Simulation summary

MgGaRhO$_4$ (space group P4$_1$22)
functional: r2SCAN shifted to the HSE06 gap
refractive index at long wavelengths: 2.05
electronic permittivity: 4.20
refractive index at 589 nm: 2.10
birefringence at long wavelengths: 0.010
birefringence at 589 nm: 0.014
Abbe number: 28

Ti$_2$NiRuSb$_2$ (space group I-42d)
functional: r²SCAN
powder d: 12.2 pm/V
largest d with pump and harmonic polarised alike: 16.7 pm/V
Miller ratio: 0.002 pm/V

Si$_{0.1}$Hf$_{0.9}$O$_2$/Si(100)
functional: r2SCAN with hybrid band edges
remark: a learned potential made the glass; this method failed its lab check
hole barrier: 3.48 eV
photoemission threshold: 2.81 eV

ZnIn$_2$CrCl$_6$ (space group Cm)
functional: r2SCAN+U+rVV10
energy above hull: 38 meV/atom
density: 3.55 g/cm³

LaMg$_{11}$Rh (space group C2/m)
functional: r²SCAN
unscreened plasma energy of free electrons: 3.76 eV
least unscreened plasma energy over polarisations: 3.46 eV
lowest plasmon: 11.39 eV
plasmonic quality −ε1/ε2 at 633 nm: 0.83
sunlight absorbed by an opaque piece: 29 %
daylight through a 10 nm film: 26 %

clinopyroxene CaNiGe$_2$O$_6$(11-1)
functional: r2SCAN+U
surface energy: 1.1 J/m2

Li$_2$MgHgF$_6$ (space group R3), uniaxially strained by +3% along [0001], zero transverse strain
functional: PBEsol
static dielectric constant: 10

Yb (space group P6$_3$/mmc)
functional: r²SCAN
formation energy: 0.0 eV/atom

YV$_2$Al$_4$ (space group I4/mmm)
functional: MACE-MPA-0 (machine-learned potential)
lowest optical phonon at the zone centre (negative if imaginary): 130.9 cm⁻¹

TlVO$_2$(TeO$_3$) (space group Pna2$_1$)
functional: r²SCAN
electrons per atom (filled shells, Tl 6s): 1.9
band centre from the valence band top (filled shells, Tl 6s): -2.35 eV
electrons per atom (filled shells, Tl 6p): 0.5
band centre from the valence band top (filled shells, Tl 6p): -2.73 eV
electrons per atom (filled shells, V 3d): 2.9
band centre from the valence band top (filled shells, V 3d): -3.41 eV

Sr$_2$CaAl$_2$As$_4$ (space group C2/m)
functional: r2SCAN+rVV10 shifted to the HSE06 gap
computed onset above band gap: 0.55 eV
onset of direct absorption at 10 per μm: 2.26 eV
direct absorption at 589 nm: 3.3 per μm
efficiency of an ideal solar cell 0.5 μm thick by direct absorption: 16.4 %

Na$_2$CdCl$_4$ (space group Pbam), conduction electrons
functional: r2SCAN with spin–orbit coupling
Seebeck coefficient at 900 K (doping 1e+18 per cm³): -532 μV/K
Seebeck coefficient at 900 K (doping 1e+19 per cm³): -336 μV/K
Seebeck coefficient at 900 K (doping 1e+20 per cm³): -155 μV/K

RbKHgTe (space group F-43m)
functional: AM05
hole mass (harmonic mean over directions): 0.563 m_e
shear modulus (Hill average): 10.38 GPa
Young's modulus (Hill average): 26.09 GPa
elastic constant C11: 26.78 GPa
elastic constant C12: 13.46 GPa

CdZnTeSe (space group R3m)
functional: r2SCAN+rVV10 and r2SCAN
largest shear thickness coupling k2: 0.4 %
largest clamped film e31f: 0.11 C/m²
largest harvesting figure: 0.1 GPa

Mn$_2$InP$_2$ (space group Cmmm)
functional: PBEsol
remark: not the ground state; without LO-TO splitting
highest zone-center phonon frequency: 348 cm-1

Nb$_2$CoAl$_3$ (space group P6$_3$/mmc)
functional: r²SCAN
mean Bader charge (Nb): 0.46 e
mean Bader charge (Co): -2.86 e
mean Bader charge (Al): 0.65 e

NaLiGeTeO$_6$ (space group R3)
functional: DD-PBE0
computed band gap: 6.6 eV

Ag$_6$AuSb (space group P4/mmm)
functional: r²SCAN
formation energy: 0.0 eV/atom

perovskite TlCrO$_3$
functional: r2SCAN+U
sizes of spin moments (with spin-orbit coupling, Cr): 2.41 μB

glassy As$_5$Te$_{25}$Se$_{70}$
functional: r2SCAN+rVV10
remark: a learned potential made the glass; its conductivities tend to be high
Cahill-Pohl minimum thermal conductivity at 300 K: 0.22 W/(m K)
Cahill-Pohl minimum thermal conductivity at high temperature: 0.22 W/(m K)
longitudinal speed of sound: 1.96 km/s
transverse speed of sound: 1.03 km/s

TlFe2SnCl8 (space group P1)
functional: r2SCAN+U+rVV10
volume: 28 Å³/atom

glassy 52.7Ta$_2$O$_5$·32.1SiO$_2$·15.3PbO
functional: r2SCAN with HSE06's shift
remark: a learned potential made the glass
computed Tauc gap: 4.66 eV
refractive index at 633 nm: 1.984

YOF (space group P2$_1$/c)
functional: PBEsol
lowest optical phonon at the zone centre (negative if imaginary): 62.64 cm⁻¹
mean electronic relative permittivity: 3.295
long-wavelength refractive index (mean over directions): 1.815
lab value: YOF (orthorhombic): refractive index = 1.76 (at 589 nm)

NiGeTeO6 (space group P-31c), at 600 K
functional: r2SCAN+U
cubic forces at classical thermal displacements percent of harmonic: 16
four phonon percent of heat carrying phonons scattering: 8
tunnelling percent of conductivity: 7

Sr$_6$(BP$_4$O$_{16}$)(PO$_4$) (space group I-4c2)
functional: r²SCAN
remark: without LO-TO splitting
highest zone-center phonon frequency: 1205 cm-1

R-3c AlF3(01-12) on Fm-3m PbSe(100)
functional: r2SCAN+rVV10
work of separation: 0.222 J/m²
shortest distance across: 2.87 Å
interface dipole: -0.189 eV

FeSn2 (space group I4/mcm)
functional: r²SCAN
density: 8.45 g/cm³
energy above competing phases: 124 meV/atom
cohesive energy: 3.60 eV/atom
states at Fermi level: 0.18 per eV per atom

Rb2LiCrO4 (space group Fddd)
functional: r2SCAN+U
formation energy: -2.0 eV/atom

Rb$_2$WCl$_2$F$_4$ (space group C2/m)
functional: r2SCAN+U
mean spins with what they induce (W): 2 μB

CuCl (space group F-43m), constrained to the CuBr lattice
functional: GFN1-xTB (tight binding)
Poisson's ratio (Hill average): 0.254
longitudinal speed of sound in a polycrystal: 3.891 km/s
transverse speed of sound in a polycrystal: 2.234 km/s
elastic Debye temperature: 254.3 K
lab value: unstrained CuCl (sphalerite, F-43m): Debye temperature = 240 K (300 K); unstrained CuCl (zincblende, F-43m): Poisson's ratio = 0.396 (Hill average from single-crystal stiffnesses, ultrasonic pulse), longitudinal speed of sound = 3.512 km/s (Hill average from single-crystal stiffnesses, ultrasonic pulse), transverse speed of sound = 1.456 km/s (Hill average from single-crystal stiffnesses, ultrasonic pulse)

Li$_3$RhH$_4$ (space group Cmcm), p-type carriers
functional: r2SCAN with spin–orbit coupling
remark: The undoped crystal's own electrons and holes change the coefficient by 10 μV/K or more up to 10¹⁹ per cm³ at 600 K and up to 10²⁰ at 900 K, and the second set's often at heavier doping and lower temperature too. Those values, of which some even have their sign reversed, hang on the gap, and on giving electrons and holes the same relaxation time. r2SCAN usually makes a gap too narrow. HSE06 gives these bands a gap of 1.00 eV
Seebeck coefficient at 600 K (doping 1e+18 per cm³): 146 μV/K
Seebeck coefficient at 600 K (doping 1e+19 per cm³): 501 μV/K
Seebeck coefficient at 600 K (doping 1e+20 per cm³): 331 μV/K
Seebeck coefficient at 600 K (doping 1e+21 per cm³): 127 μV/K

TiRhCu (space group C2/c)
functional: SG4
density of states within about 0.2 eV of the Fermi level: 0.503 states/eV per atom